Simulation summary

crystal & symmetry & theory & result \\
\hline
Al4Co2Mn & R-3m & DFT-r2SCAN & current spin polarization P (majority minus minority) 0.00 %; smallest principal plasma frequency 1.30 eV; highest Drude plasma frequency along any direction 4.98 eV; resistivity scaling figure of merit ρ_0 × λ 15.5 10⁻¹⁶ Ω m²; ρλ figure of merit along the optimum axis 10.8 10⁻¹⁶ Ω m²; ρλ figure of merit along the least favorable axis 140.8 10⁻¹⁶ Ω m² \\
Cs2Pb2Se3 & C2/c & r2SCAN+rVV10 & formation energy per atom -0.98 eV atom⁻¹ \\